[r2SCAN+rVV10] K3Y3TeS8 (R-3m): average K Bader charge = 0.82 e, average Y Bader charge = 2.03 e, average Te Bader charge = 1.29 e, average S Bader charge = -1.23 e
[r²SCAN] monoclinic CaGe(PO₄)₂ (C2/m, monoclinic): average Ca Bader charge = 1.70 e, average Ge Bader charge = 2.69 e, average P Bader charge = 3.89 e, average O Bader charge = -1.52 e
[r2SCAN+rVV10] CuGaGeTe4 (I-4): average Cu Bader charge = 0.20 e, average Ga Bader charge = 0.65 e, average Ge Bader charge = 0.41 e, average Te Bader charge = -0.32 e
[r²SCAN] hexagonal ScAgAl (P6₃/mmc, hexagonal): average Sc Bader charge = 1.51 e, average Ag Bader charge = -2.01 e, average Al Bader charge = 0.50 e
[r2SCAN+rVV10] C9H13N3O5 (P21): average C Bader charge = 0.55 e, average H Bader charge = 0.19 e, average O Bader charge = -1.16 e, average N Bader charge = -0.55 e
[r²SCAN] monoclinic V₄WRh (C2/m, monoclinic): average V Bader charge = 0.55 e, average W Bader charge = -0.80 e, average Rh Bader charge = -1.39 e
[r2SCAN+rVV10] Cs3Sn2I5Cl2 (I4/mmm): average Cs Bader charge = 0.87 e, average Sn Bader charge = 1.04 e, average I Bader charge = -0.63 e, average Cl Bader charge = -0.78 e
[r2SCAN+rVV10] monoclinic La₄Bi₂N₂Se (C2/m, monoclinic): average La Bader charge = 1.72 e, average Bi Bader charge = -1.10 e, average N Bader charge = -1.67 e, average Se Bader charge = -1.34 e
[r²SCAN] monoclinic FeGeP₆ (C2/m, monoclinic): average Fe Bader charge = 0.35 e, average Ge Bader charge = 0.82 e, average P Bader charge = -0.20 e
[r2SCAN+rVV10] orthorhombic RbBa₂NpS₅ (Immm, orthorhombic): average Rb Bader charge = 0.85 e, average Ba Bader charge = 1.49 e, average Np Bader charge = 2.03 e, average S Bader charge = -1.17 e
[r²SCAN] monoclinic silver lanthanum tungstate (C2/m, monoclinic): average Ag Bader charge = 0.75 e, average La Bader charge = 2.30 e, average W Bader charge = 3.07 e, average O Bader charge = -1.15 e
[r²SCAN] monoclinic LaRhC₂ (Cc, monoclinic): average La Bader charge = 1.75 e, average Rh Bader charge = -0.18 e, average C Bader charge = -0.78 e
[r²SCAN] hexagonal Sn₆SiO₈ (P6₃mc, hexagonal): average Sn Bader charge = 1.37 e, average Si Bader charge = 3.29 e, average O Bader charge = -1.44 e
[r2SCAN+U+rVV10] K2LiMnCl6 (P-3m1): average K Bader charge = 0.89 e, average Li Bader charge = 0.90 e, average Mn Bader charge = 1.56 e, average Cl Bader charge = -0.71 e
[r²SCAN] tetragonal Ta₄VGe₃ (I4/mcm, tetragonal): average Ta Bader charge = 0.73 e, average V Bader charge = 0.75 e, average Ge Bader charge = -1.23 e
[r²SCAN] Sc6NiCu5 (Cmmm): average Sc Bader charge = 1.49 e, average Ni Bader charge = -1.68 e, average Cu Bader charge = -1.45 e
[r²SCAN] orthorhombic SrCa₅Au₆ (Cmmm, orthorhombic): average Sr Bader charge = 1.34 e, average Ca Bader charge = 1.39 e, average Au Bader charge = -1.38 e
[r²SCAN] tetragonal Sc₄TiPt₅ (P4/mmm, tetragonal): average Sc Bader charge = 1.68 e, average Ti Bader charge = 1.60 e, average Pt Bader charge = -1.66 e
[r2SCAN+rVV10] monoclinic RbNaZnS₂ (C2/c, monoclinic): average Rb Bader charge = 0.81 e, average Na Bader charge = 0.83 e, average Zn Bader charge = 0.91 e, average S Bader charge = -1.28 e
[r²SCAN] monoclinic RbTl(CO₃)₂ (C2/c, monoclinic): average Rb Bader charge = 0.90 e, average Tl Bader charge = 1.81 e, average C Bader charge = 2.35 e, average O Bader charge = -1.23 e
[r2SCAN+rVV10] orthorhombic CsMnPuS₃ (Cmcm, orthorhombic): average Cs Bader charge = 0.82 e, average Mn Bader charge = 1.11 e, average Pu Bader charge = 1.82 e, average S Bader charge = -1.25 e
[r2SCAN+rVV10] monoclinic Ba₂CaSn₂Sb₄ (C2/m, monoclinic): average Ba Bader charge = 1.30 e, average Ca Bader charge = 1.40 e, average Sn Bader charge = 0.10 e, average Sb Bader charge = -1.05 e
[r2SCAN+rVV10] orthorhombic Cs₃YSb₂ (Ibam, orthorhombic): average Cs Bader charge = 0.70 e, average Y Bader charge = 1.66 e, average Sb Bader charge = -1.87 e
[r²SCAN] Co4Al3Ge (Pmmm): average Co Bader charge = -1.49 e, average Al Bader charge = 2.01 e, average Ge Bader charge = -0.09 e